r2SCAN+rVV10 gives In2AsP (space group P-4m2, No. 115) a cell volume of 107.1 Å³, a number of formula units Z of 1 and a volume per atom of 26.77 Å³.

DFT (PBE) predicts that B2 NiTi (space group Pm-3m) has a unit cell volume (Z = 1) of 27.32 Å³.

DFT (PBEsol) gives Sc4PAsBiSb (space group Imma, No. 74) a unit-cell volume of 705.1 Å³ and a number of atoms in the cell of 32.

r2SCAN meta-GGA gives VAu4 (space group I4/mmm, No. 139) a volume of the unit cell (Z = 2) of 166.4 Å³.